Calculated properties

* TaAs (space group Pnma): r2SCAN meta-GGA unit-cell volume 142.2 Å³, number of atoms in the cell 8
* orthorhombic CoPd₂O₄ (space group No. 74): r2SCAN+U cell volume V (28 atoms) 328.7 Å³, volume per atom 11.74 Å³
* hexagonal Ti₃P₂S₃ (space group No. 189): PET-MAD-S 1.6 (machine-learned potential) volume of the unit cell (Z = 1) 136.6 Å³
* orthorhombic Na₂PdH₃ (space group No. 47): r2SCANh conventional cell volume (Z = 2) 173.6 Å³
* low cristobalite (silica): non-SCC DFTB (tight binding) unit cell volume (Z = 4) 162.2 Å³, volume per atom 13.52 Å³
* monoclinic Cu₂ZnSnSe₃S (space group No. 8): DFT (PBEsol) volume of the unit cell 348.6 Å³, number of atoms in the cell 16
* tetragonal CuNi₂Al₃ (space group No. 123): DFT (PBEsol) unit cell volume 72.54 Å³, number of formula units Z 1
* 1T-tin diselenide (space group No. 164): PBEsol+D3 unit cell volume (3 atoms) 73.80 Å³, volume per atom 24.60 Å³
* zinc blende aluminum antimonide: PBE+D3 unit cell volume 238.6 Å³, number of atoms in the cell 8
* tetragonal AlGa₂ (space group No. 139): PET-OMat-S (machine-learned potential) volume of the unit cell (Z = 2) 108.9 Å³
* triclinic C₃₂H₃₄N₂O₂S₂ (space group No. 2): r2SCAN+rVV10 volume of the conventional unit cell (Z = 1) 640.5 Å³
* monoclinic SrAsH (space group No. 11): PET-OMat-S (machine-learned potential) conventional cell volume (Z = 2) 135.5 Å³
* monoclinic In₃AuSn (space group No. 8): MACE-MPA-0 (machine-learned potential) volume of the conventional unit cell (10 atoms) 254.9 Å³
* orthorhombic gallium(II) sulfide (space group No. 58): DFT-LDA volume of the conventional unit cell 152.0 Å³, number of atoms in the cell 8
* Mg5Pd (space group P-62m): SCAN+rVV10 volume of the conventional unit cell 113.7 Å³, number of atoms in the cell 6
* trigonal LiPdIO₆ (space group No. 163): r2SCAN meta-GGA volume of the conventional unit cell (Z = 2) 209.2 Å³
* monoclinic PtAuO₂ (space group No. 10): DFT (PBEsol) unit cell volume 111.8 Å³, number of formula units Z 2, volume per atom 13.98 Å³
* Ag8Ge (space group C2/m): PET-OMat-S (machine-learned potential) unit cell volume 321.3 Å³, number of formula units Z 2, volume per atom 17.85 Å³
* tetragonal V₂TiGa₂ (space group No. 127): r2SCAN meta-GGA conventional cell volume 146.6 Å³, number of formula units Z 2
* rhombohedral dysprosium oxide (space group No. 167): r2SCAN meta-GGA unit cell volume (hexagonal axes) 435.0 Å³, number of atoms in the cell 30, volume per atom 14.50 Å³
* MgIn2S4 (space group R-3m): HSE06+D3 unit-cell volume (hexagonal axes, Z = 3) 502.0 Å³
* HfZrNb2N4 (space group P-6m2): r2SCAN meta-GGA cell volume 89.61 Å³, number of atoms in the cell 8, volume per atom 11.20 Å³
* monoclinic ordered Hf₀.₅Zr₀.₂₅Ti₀.₂₅O₂ (space group No. 3): DFT (PBE) cell volume 164.2 Å³, number of atoms in the cell 12
* TiSiC2 (space group P3m1): DFT (PBEsol) unit cell volume (4 atoms) 46.00 Å³
* tetragonal AgNiAl (space group No. 107): SevenNet-0 (machine-learned potential) (remark: doubtful: it relaxed to a cell whose proportions differ from the given one's by over 8%) volume of the unit cell (Z = 2) 85.18 Å³
* rhombohedral ordered PbS₀.₅Te₀.₅ (space group No. 166): MACE-MPA-0 (machine-learned potential) conventional cell volume (hexagonal axes) 375.4 Å³, number of atoms in the cell 12
* Cd(HCO2)(OH) (space group Pmn21): r2SCAN meta-GGA volume of the unit cell (14 atoms) 146.2 Å³
* zinc blende Si₀.₅Ge₀.₅: r2SCAN meta-GGA cell volume V 171.6 Å³, number of atoms in the cell 8, volume per atom 21.45 Å³
* HfSSe (space group P2/m): rev-vdW-DF2 cell volume 141.8 Å³, number of formula units Z 2
* rhombohedral TiVO₃ (space group No. 161): DFT (PBEsol) (remark: not the ground state; doubtful) unit cell volume (hexagonal axes, 30 atoms) 295.4 Å³
* RbLiCdO2 (space group P3m1): vdW-DF-cx volume of the conventional unit cell (Z = 1) 78.37 Å³, volume per atom 15.67 Å³
* hexagonal barium aluminate (space group No. 182): r2SCAN meta-GGA unit cell volume 208.6 Å³, number of formula units Z 2